With r²SCAN, we obtain for Ag₃InHfO₅ [C2/m] a total magnetic moment per atom of 0.00 μB per atom.

With r²SCAN, we obtain for CrCo2Ni5 [Pbam] a formation energy per atom of 0.08 eV per atom.

Calculations on BaSnSb2S6 [C2/c] with r²SCAN+rVV10 yield a total magnetic moment per atom of 0.00 μB per atom.

Calculations on La₃Ni₂Al₇ [R3̄m] with r²SCAN yield an unscreened Drude plasma frequency ħω_p of 3.83 eV, a minimum unscreened ħω_p over polarizations of 3.66 eV, a lowest-energy plasmon of 13.63 eV, a solar absorptance α_s (opaque) of 39 %, a daylight transmittance of a 10 nm film of 17 % and a width of the photon-energy range with hyperbolic dispersion of 0.00 eV.

Calculations on p-type transport in thallium(I) iodate [R3m] with HSE06 + spin-orbit coupling yield a maximum PF/τ at 300 K with a Seebeck coefficient of at least 100 μV/K in magnitude of 4.5 ×10¹⁰ W/(m K² s).

With r²SCAN+rVV10, we obtain for the (110) surface of Cd2ZnTe2Se [Cmc21] (ending in ZnSe over CdTe) a tensile surface stress τ averaged over in-plane directions of 0.1 N/m.

Calculations on Heusler Fe₂VSi with r²SCAN yield a lightness in the CIE L*a*b* color space of 80, an a* (CIELAB colour) of 0.00, a b* value of -4 and a CIE 1976 a,b chroma of 4.

With r²SCAN, we obtain for 1T-palladium diselenide [P3̄m1] (shear strain of +1.5% between the [0001] and [11̄00] directions) a lowest zone-center optical phonon frequency (negative if imaginary) of 131.3 cm^-1.

Calculations on SrCo₂GeN (100) [Cmcm] (outermost layer SrCo₂GeN, subsurface SrCo₂GeN) with r²SCAN yield a tensile surface stress τ averaged over in-plane directions of 0.8 N/m.

Calculations on WPO₅ [P2₁2₁2₁] with r²SCAN+U yield an E_hull of 18 meV atom⁻¹ and a density of 4.61 g/cm3.

Calculations on YbCrSb₃ [Pbcm] with r²SCAN yield a maximum spin moment within an atomic sphere of 3.20 μ_B and an energy of the lowest competing magnetic order relative to the lowest altermagnetic order of -0.5 meV per magnetic atom.

Calculations on interstitial H in MgZnS2 [Pmc21] (in the growth that favours it most) with r²SCAN with HSE06 band edges yield a charge-state +1 formation energy (E_F at the VB maximum) of -0.12 eV, a charge-state 0 formation energy (E_F at the VB maximum) of 2.89 eV and a charge-state -1 formation energy (E_F at the VB maximum) of 4.54 eV.

With r²SCAN+rVV10, we obtain for LaYTe₆ [Amm2] a reflection dip wavelength λ_dip of 470 nm and a reflectivity at the dip wavelength of 29 %.

Calculations on La₅Al [Cmmm] with r²SCAN yield an interband ε_2 at 0.5 eV of 115, an interband ε_2 at 0.75 eV of 70, an interband ε_2 at 1 eV of 57, an interband ε_2 at 1.25 eV of 54, an interband ε_2 at 1.5 eV of 38 and an interband ε_2 at 2 eV of 22.

With r²SCAN, we obtain for K3Al2(PO4)3 [Pna21] a single-crystal elastic constant C44 of 20.0 GPa, a single-crystal elastic constant C55 of 26.9 GPa and a single-crystal elastic constant C66 of 20.8 GPa.

With r²SCAN, we obtain for YScGe₄ [P2/c] a formation energy per atom of -0.45 eV per atom.

With r²SCAN + spin-orbit coupling, we obtain for C₁₂H₁₀N₂O₃ [P1̄] a spin-orbit-induced spin splitting in the valence band of 0.00 meV, a valence-band linear Rashba/Dresselhaus spin-splitting coefficient of 0.00 eV Å, a magnitude of the conduction-band spin splitting of 0.00 meV and a linear spin-splitting coefficient of the conduction band of 0.00 eV Å.

With r²SCAN, we obtain for CaNi5B2 [Immm] a rigidity modulus of 80.7 GPa, a tensile modulus of 208 GPa, a Poisson's ratio (μ) of 0.29, a density of 6.65 g/cm3, a bulk modulus of elasticity of 162 GPa and a universal anisotropy index (5G_V/G_R + K_V/K_R − 6) of 0.75.

Calculations on TlSr(CO₃)₂ [C2/c] with r²SCAN yield a zz component of the Tl electric-field-gradient tensor in its principal axis system of -9.43 ×10²¹ V/m², a η_Q(Tl) of 0.38, a zz component of the Sr electric-field-gradient tensor in its principal axis system of -3.24 ×10²¹ V/m², a η_Q(Sr) of 0.20, a size of the Sr NMR quadrupolar coupling C_Q of 23.9 MHz and a highest-frequency Sr NQR line of 3.97 MHz.

With r²SCAN+rVV10 with HSE06 band edges, we obtain for Sc replacing Mg (Sc_Mg) in Rb₂Mg₅As₄ [Cmcm] (8f site at (0, 0.36, 0.61)) (remark: further charges may be stable) a 300 K emission peak width (FWHM) for capture of a VBM hole by the 0 charge state of 0.29 eV.

Calculations on conduction-band electrons in AuAsS [Pca2₁] with r²SCAN + spin-orbit coupling (remark: The undoped crystal's own electrons and holes change the coefficient by 10 μV/K or more up to 10¹⁸ per cm³ at 600 K and up to 10¹⁹ at 900 K, and the second set's often at heavier doping and lower temperature too. Those values hang on the gap, and on giving electrons and holes the same relaxation time. r2SCAN usually makes a gap too narrow. HSE06 gives these bands a gap of 0.84 eV) yield a Seebeck coefficient α for a doping density of 1e+18/cm³ at 300 K of -440 uV/K, a Seebeck coefficient α for a doping density of 1e+19/cm³ at 300 K of -247 uV/K, a Seebeck coefficient α for a doping density of 1e+20/cm³ at 300 K of -91 uV/K and a Seebeck coefficient α for a doping density of 1e+21/cm³ at 300 K of -40 uV/K.

Calculations on the Si-F pair (Si_Ge–F_O) in α-quartz germanium dioxide with HSE06 (remark: F_O–Si_Ge(-1) has rearranged away from the named sites) yield a binding energy E_b for F_O⁻¹ + Si_Ge⁰ → (F_O–Si_Ge)⁻¹ (positive means attraction) of -0.34 eV.

With r²SCAN, we obtain for TiNb₁₄Cr [Cmmm] a magnetization of 0.016 T and a spin polarisation at the Fermi level of -3 %.

With HSE06, we obtain for CaMg₂RuH₈ [P3̄m1] a computed band-gap energy of 3.67 eV.